[r2SCAN+U] PbBiFeTiO6 (Imm2, no. 44): volume of the unit cell = 267.2 Å³, number of formula units Z = 2, volume per atom = 13.36 Å³
[r²SCAN] NbP3O10 (P21/c, no. 14): volume of the unit cell = 834.4 Å³, number of atoms in the cell = 56
[MS0] CaK2Se2 (P-3m1, no. 164): volume of the unit cell = 160.2 Å³, number of atoms in the cell = 5
[PET-OMat-S (machine-learned potential)] Rh2Ge (Pnma, no. 62): volume of the unit cell (12 atoms) = 171.1 Å³
[WC] TiC (P-6m2, no. 187): volume of the unit cell (Z = 1) = 21.14 Å³, volume per atom = 10.57 Å³
[LDA] CsAgPdSe2 (Imm2): volume of the unit cell = 262.1 Å³, number of atoms in the cell = 10
[MACE-MPA-0 (machine-learned potential)] LaYTi2O6 (P4/mmm, no. 123): volume of the unit cell = 121.1 Å³, number of formula units Z = 1
[r2SCAN+U] Ra3MnTa2O9 (P-3m1, no. 164): volume of the unit cell = 219.0 Å³, number of formula units Z = 1